Simulation summary

MACE-MPA-0 (machine-learned potential) predicts that V2InC (space group P63/mmc) has a cell volume (Z = 2) of 107.7 Å³ and a volume per atom of 13.47 Å³.
r2SCAN predicts that Zr4W2Re7 (space group R-3m) has a cell volume (hexagonal axes) of 673.1 Å³ and a number of formula units Z of 3.
rev-vdW-DF2 gives NbI5 (space group P-1) a cell volume (Z = 2) of 454.7 Å³ and a volume per atom of 37.89 Å³.
r2SCAN+rVV10 gives Zr2ZnIn3 (space group Cmmm) a cell volume (Z = 2) of 246.8 Å³ and a volume per atom of 20.57 Å³.
PBEsol predicts that CrAg2 (space group Cmcm) (remark: not the ground state) has a cell volume (12 atoms) of 195.5 Å³ and a volume per atom of 16.29 Å³.
LAK gives HfSnO4 (space group R-3m) a cell volume (hexagonal axes) of 197.9 Å³, a number of formula units Z of 3 and a volume per atom of 10.99 Å³.
PBEsol gives Ga3NPAs (space group P3m1) a cell volume of 107.4 Å³, a number of atoms in the cell of 6 and a volume per atom of 17.90 Å³.
PBEsol gives TiTaNi2Al2Si2 (space group Pmm2) a cell volume of 108.6 Å³, a number of atoms in the cell of 8 and a volume per atom of 13.57 Å³.
r2SCAN predicts that ZrCu2Zn10 (space group Fmmm) has a cell volume (Z = 4) of 734.8 Å³.
SevenNet-0 (machine-learned potential) predicts that Fe13Sn3 (space group Pm-3m) has a cell volume (16 atoms) of 212.3 Å³.
r2SCAN gives Sr2Pd3AgSb4 (space group P-4m2) a cell volume of 240.1 Å³, a number of atoms in the cell of 10 and a volume per atom of 24.01 Å³.
optB88-vdW predicts that PNO2Br6 (space group C2/m) has a cell volume (20 atoms) of 463.2 Å³.